DFT results

[r²SCAN+rVV10] cubic PdCu3(100) on a hexagonal SrAg5(11-21) substrate: work of separation = 2.55 J/m^2, shortest nearest-neighbour distance across the interface = 2.59 Å, junction contact potential = 1.25 eV
[DFT (r2SCAN)] BeB2 (space group Cmcm): logarithmic average phonon frequency ω_log in r2SCAN = 74.1 meV, electron–phonon coupling constant times mean square phonon energy in r2SCAN = 1659 meV²
[hybrid DFT (HSE06)] CuTi2O2(PO4)2 (space group P21/c), (001) surface, ending in Ti over O, from the bulk band edges: surface electron affinity = 2.84 eV
[r²SCAN+SOC] Sc6Au5Ga (space group C2/m), neutral nitrogen interstitial, 36-site supercell: mean density of states in a window of roughly ±0.4 eV centred on EF = 0.606 states/eV per atom
[DFT (r2SCAN)] double perovskite Ca2AlNbO6: C46 = 5.3 GPa
[HSEsol+SOC] Mg3Zr2TiN6 (space group C2/m): computed lowest direct bandgap = 2.394 eV
[DFT (r2SCAN)] ZrNi9Sn2 (space group P4/mmm): Im ε_inter at ħω = 0.5 eV = 39, Im ε_inter at ħω = 0.75 eV = 57, Im ε_inter at ħω = 1 eV = 65, Im ε_inter at ħω = 1.25 eV = 54, Im ε_inter at ħω = 1.5 eV = 49, Im ε_inter at ħω = 2 eV = 22
[HSE12s] MgV2O4 (space group Cmcm), opposite spins on successive (010) layers (remark: doubtful): computed bandgap energy = 3.26 eV
[r²SCAN+SOC] Cu3AsSe3S (space group Cm), hole carriers (remark: The undoped crystal's own electrons and holes change the coefficient by 10 μV/K or more up to 10²¹ per cm³ at 300 K, up to 10²¹ at 600 K and up to 10²¹ at 900 K, and the second set's often at heavier doping and lower temperature too. Those values hang on the overlap, and on giving electrons and holes the same relaxation time. r2SCAN can close a real gap. HSE06 gives these bands no gap): (S²σ/τ)_max at room temperature = 5.2 ×10¹⁰ W/(m K² s), (S²σ/τ)_max at T = 600 K = 19 ×10¹⁰ W/(m K² s), (S²σ/τ)_max at T = 900 K = 31 ×10¹⁰ W/(m K² s)
[hybrid DFT (HSE06)] beta-diantimony tritelluride: computed bandgap energy = 0.00 eV [experimental value: Sb2Te3 (R-3m): band gap = 0.3 eV (300 K)]
[Stillinger-Weber (force field)] CdHgZn2S4 (space group Fmm2): average volume per atom = 22.2 Å3/atom
[HSE06+SOC] Ag2CdGeO4 (space group I-4): intrinsic σ/τ at 600 K = 0.0014 ×10¹⁸ per Ω m s, intrinsic σ/τ at 900 K = 0.037 ×10¹⁸ per Ω m s
[PET-OMAD-S+D3(BJ) (machine-learned potential)] C54H58Sn2 (space group P-1): modulus of rigidity (Hill average) = 4.16 GPa, E_VRH = 10.72 GPa, polycrystalline Poisson's ratio ν (Hill average) = 0.287
[DFT (r2SCAN)] Cu6ZrWS8 (space group F-43m), at 300 kelvin: phonon thermal conductivity (κph) = 2.9 W/m·K, lattice thermal conductivity κ_pure of isotopically pure material = 2.9 W/m·K, lattice thermal conductivity κL for 100 nm grains = 1.6 W/m·K, lattice thermal diffusivity (D_lat) = 1.6 mm²/s, CV/V = 1.81 MJ/(m³ K), heat-capacity-weighted phonon–phonon linewidth in per cent of frequency = 3.7
[DFT (r2SCAN)] Y4GeAs2 (space group I-42d): free-carrier plasma frequency = 1.88 eV, Fermi-surface rms average of vF = 2.46 ×10⁵ m/s, electrical resistivity times electron MFP = 37.9 ×10⁻¹⁶ Ω m², ħω_p,min = 1.86 eV, maximum Drude plasma frequency = 1.91 eV, ρλ along the most favorable axis = 36.9 ×10⁻¹⁶ Ω m²
[DFT (r2SCAN)] Ta2Pt3S8 (space group Pbam): computed Eg^dir (with SOC) = 0.94 eV
[r²SCAN+rVV10] C12H12N2O4 (space group P-1): formation energy per atom = -0.35 eV/atom
[DFT (r2SCAN)] ScGa(BO3)2 (space group R-3): zz component of the Sc electric-field-gradient tensor in its principal axis system = -2.61 ×10²¹ V/m², quadrupole asymmetry parameter for scandium = 0.00, absolute value of the nuclear quadrupole coupling constant of scandium = 13.9 MHz, highest Sc NQR frequency = 2.98 MHz, zz component of the Ga electric-field-gradient tensor in its principal axis system = -1.07 ×10²¹ V/m², quadrupole asymmetry parameter for gallium = 0.00
[r²SCAN+SOC] PdF4 (palladium(IV) fluoride) (space group Fdd2), n-type conduction (remark: The undoped crystal's own electrons and holes change the coefficient by 10 μV/K or more up to 10¹⁹ per cm³ at 900 K, and the second set's often at heavier doping and lower temperature too. Those values hang on the gap, and on giving electrons and holes the same relaxation time. r2SCAN usually makes a gap too narrow. HSE06 gives these bands a gap of 2.97 eV; The electrons are so heavy that they may hop rather than move in bands, which the calculation assumes): S at carrier concentration 1e+18 cm⁻³ and T = 600 K = -846 μV K⁻¹, S at carrier concentration 1e+19 cm⁻³ and T = 600 K = -647 μV K⁻¹, S at carrier concentration 1e+20 cm⁻³ and T = 600 K = -449 μV K⁻¹, S at carrier concentration 1e+21 cm⁻³ and T = 600 K = -248 μV K⁻¹
[hybrid DFT (HSE06)] HfMn2Ga4 (space group Immm): computed bandgap energy = 0.00 eV
[DFT (r2SCAN)] CePdIn2 (space group Cmcm): (ρλ)_max (worst transport axis) = 21.5 ×10⁻¹⁶ Ω m², transport spin polarization = -16 %
[DSH] GeO2 (germanium(IV) oxide) (space group I4/m): computed lowest direct bandgap = 6.915 eV [experimental value: GeO2 (rutile, P42/mnm): band gap = 4.68 eV]
[DFT (r2SCAN)] ScRh6Sb4 (space group P-6m2): free-carrier plasma frequency = 2.33 eV, Fermi-surface rms average of vF = 2.59 ×10⁵ m/s, electrical resistivity times electron MFP = 26.4 ×10⁻¹⁶ Ω m², ħω_p,min = 2.19 eV, maximum Drude plasma frequency = 2.57 eV, ρλ along the most favorable axis = 23.0 ×10⁻¹⁶ Ω m²
[strained cells' levels (r²SCAN, without spin-orbit coupling)] Th3P4 (trithorium tetraphosphide) (space group I-43d), temperature: 600, bands: hse06, carriers: electrons, doping: 19: conduction-band deformation potential = 4.7 eV